Simulation summary

Within PBE, YCdSn2 (P4/mmm) is found to have a magnetic moment per formula unit of 0.00 μB.
Within r²SCAN, monoclinic MgB$_2$O$_4$ (P2$_1$/c, #14) is found to have a magnetic moment per formula unit of 0.00 μB.
orthorhombic Tl$_2$Sb (Pnma, #62) was studied in r²SCAN, where its magnetic moment per formula unit equals 0.00 μB.
rhombohedral La$_3$AlC (R3m, #160) was studied in r²SCAN, where its magnetic moment per formula unit equals 0.00 μB.
Within r²SCAN+U, monoclinic NiMnP$_2$O$_7$ (C2, #5) is found to have a magnetic moment per formula unit of 0.00 μB.
Within r²SCAN+rVV10, cubic TaFe$_4$Pd (F$\bar{4}$3m, #216) is found to have a magnetic moment per formula unit of 9.05 μB.
Within rev-vdW-DF2, rhombohedral SnSiMoO$_6$ (R3, #146) (remark: another spin order may be lower) is found to have a magnetic moment per formula unit of 2.00 μB.
Within HSE06, orthorhombic BiInO$_3$ (Pnma, #62) is found to have a magnetic moment per formula unit of 0.00 μB.